Simulation summary

r2SCAN+U predicts that monoclinic FeCrO₄F [C2/c, monoclinic] has an energy above hull of 0.0 meV/atom and a density of 3.43 g/cm³.

HSE06 gives trigonal barium indium tin oxide (Ba₃InSn₂O₉) [P3̄m1, trigonal] a calculated gap of one spin of 3.36 eV.

r2SCAN+U and HSE06 predicts that monoclinic iron palladium oxide (Fe₂PdO₅) [C2/c, monoclinic] has a static permittivity of 16.8.

r2SCAN+U predicts that orthorhombic tantalum molybdenum oxide (TaMoO₄) [Cmmm, orthorhombic] has a hole mass (along b) of 1.4 m_e, a hole mass (along c) of 3.1 m_e and a hole mass (along a) of 3.3 m_e.

r2SCAN predicts that tetragonal ordered Sc₀.₅Al₀.₅N [P4̄m2, tetragonal] (under an applied pressure of 2 GPa) has a lattice constant a of 3.249 Å, a lattice constant c of 4.646 Å, a density of 3.385 g/cm³, a mean distance to the nearest neighbour of 1.962 Å, a shortest distance from Sc to its first shell of neighbours of 2.076 Å and a longest distance from Sc to its first shell of neighbours of 2.076 Å.

HSE06 predicts that hexagonal thorium telluride (Th₇Te₁₂) [P6̄, hexagonal] has a calculated band gap of 0.00 eV.

r2SCAN+rVV10 predicts that ZrTe2S [P21/m] has an elastic constant (C46) of 1.9 GPa.

r2SCAN predicts that LiRa2Fe2N3 [C2/c] has a largest spin moment within a sphere of 2.54 μB and a best other order less best altermagnet of -358 meV per magnetic atom.

r2SCAN predicts that β-MoGe2 [I4/mmm] has an energy of formation of -0.10 eV per atom.

r2SCAN+rVV10 gives monoclinic cerium tin iodide (CeSn₂I₈) [C2/m, monoclinic] an energy above hull of 102 meV/atom, a cohesive energy of 2.89 eV/atom, a density of 4.85 g/cm³ and a formation energy with spin-orbit coupling of -0.800 eV/atom.

PBEsol gives monoclinic tungsten titanium tin selenide (WTiSn₂Se₈) [C2/m, monoclinic] (biaxial ε_∥ = +1%, (001) plane) a volume of 25.0 Å³ per atom.

PBEsol gives trigonal strontium magnesium arsenide (SrMg₂As₂) [P3̄m1, trigonal] a volume of 24.6 Å³ per atom.

r2SCAN+rVV10 predicts that the (20-1) surface of SbTe2Se6 [C2/m] (ending in 3 Se over SbTe2) has a surface energy of 0.17 J/m².

r2SCAN gives orthorhombic K₂Bi(IO₃)₅ [Aem2, orthorhombic] a shear modulus of 17.8 GPa, a Young's modulus of 45.0 GPa, a Poisson ratio of 0.27, a density of 4.92 g/cm³, a hydrostatic bulk modulus of 31.1 GPa and a universal anisotropy index of 0.74.

r2SCAN gives Ni2MnAl [Fm-3m] a plasma frequency of 6.84 eV, a rms Fermi velocity of 5.14 ×10⁵ m/s, a resistivity times mean free path of 7.14 ×10⁻¹⁶ Ω m² and a spin polarisation of current of 61 %.

r2SCAN gives orthorhombic RbAlSiO₄ [Pna2₁, orthorhombic] an electron Frohlich coupling of 4.10, an electron polaron binding of 167 meV, an electron polaron mass of 1.2 m_e, a hole Frohlich coupling of 11.8 and a mean longitudinal polar phonon of 38 meV.

AM05 predicts that Ge4S2SeTe [R3m] has a calculated band gap of 0.41 eV.

r2SCAN with HSE06 band edges predicts that a Ho atom occupying a Te lattice site in α-TeO₂ [P4₁2₁2, tetragonal] (growth conditions giving the lowest defect formation energy) has a formation energy with Fermi level in mid gap of 1.04 eV.

r2SCAN predicts that rhombohedral intermetallic Sc₄RhPdCu₂ [R3̄m, rhombohedral] has an absorption of a small sphere in water (400 to 700 nm) of 26 μm²/μm³ and an absorption of a small sphere in water (700 to 1350 nm) of 7.6 μm²/μm³.

r2SCAN gives tetragonal strontium lead fluoride (Sr₃PbF₈) [I4/mmm, tetragonal] an energy above hull of 0.0 meV/atom, a cohesive energy of 5.09 eV/atom, a density of 5.23 g/cm³ and a formation energy with spin-orbit coupling of -3.789 eV/atom.

r2SCAN gives orthorhombic Na₂Si₂O₅ [Pbcn, orthorhombic] a rms displacement along one axis at 298 K (Na) of 0.114 Å, a rms displacement along one axis at 298 K (Si) of 0.078 Å and a rms displacement along one axis at 298 K (O) of 0.113 Å.

HSE06 gives tetragonal BaSrCa₂As₂O [I4mm, tetragonal] a calculated smallest direct gap of 1.425 eV.

r2SCAN+rVV10 predicts that triclinic C₄H₈Br₄STe [P1̄, triclinic] has a nearest neighbours (C–H) of 1.09 Å, a nearest neighbours (C–S) of 1.83 Å, a nearest neighbours (Te–Br) of 2.56 Å and a nearest neighbours (H–Br) of 2.80 Å.

HSE06 gives orthorhombic thallium calcium iron oxide (TlCa₃Fe₂O₈) [Pmm2, orthorhombic] a sizes of the largest moments within atomic spheres (Fe) of 3.62 μB and a sizes of the largest moments within atomic spheres (O) of 0.13 μB.

PET-OMAD-S (machine-learned potential) gives In2Al3N4P [I-4m2] an energy of formation of -0.73 eV per atom.

r2SCAN+rVV10 predicts that the cubic TiN (100)/cubic InSb (100) interface (remark: this method failed a lab check: work of separation) has a work of separation of 0.732 J/m².

HSE06 gives hexagonal potassium zinc arsenide (KZnAs) [P6₃/mmc, hexagonal] a mean electron mass of 0.10 electron masses.

r2SCAN predicts that tetragonal intermetallic YIrGa₅ [P4/mmm, tetragonal] (remark: metallic, and in good metals electrons carry most of the heat) has an electronic thermal conductivity by Wiedemann Franz at 300 K of 38 W/(m K), a bulk over shear modulus of 1.92, a longitudinal sound speed of 4.55 km/s, a transverse sound speed of 2.52 km/s, a mean sound speed of 2.81 km/s, a Debye temperature of 318 K and a minimum lattice thermal conductivity of 0.77 W/(m K).

r2SCAN predicts that Ba3IrIn [P21/c] has a states at the Fermi level of 0.81 per eV per atom.

r2SCAN + spin-orbit coupling predicts that hole-type charge carriers in rhombohedral strontium palladium fluoride (SrPdF₆) [R3̄, rhombohedral] (remark: The holes are so heavy that they may hop rather than move in bands, which the calculation assumes) has a Seebeck coefficient at 600 K (doping 1e+18 per cm³) of 856 μV/K, a Seebeck coefficient at 600 K (doping 1e+19 per cm³) of 658 μV/K, a Seebeck coefficient at 600 K (doping 1e+20 per cm³) of 459 μV/K and a Seebeck coefficient at 600 K (doping 1e+21 per cm³) of 260 μV/K.

r2SCAN gives Ti3Ni12Zn [P4/mmm] a plasma frequency of 2.31 eV, a rms Fermi velocity of 2.69 ×10⁵ m/s, a resistivity times mean free path of 30.9 ×10⁻¹⁶ Ω m², a lowest plasma frequency of 1.48 eV, a highest plasma frequency of 2.63 eV and a resistivity times mean free path along best axis of 23.0 ×10⁻¹⁶ Ω m².

r2SCAN predicts that monoclinic Na₃AsF₆ [P2₁/c, monoclinic] has a mean Bader basin volume (Na) of 8.3 Å³, a mean Bader basin volume (As) of 10.8 Å³ and a mean Bader basin volume (F) of 15.9 Å³.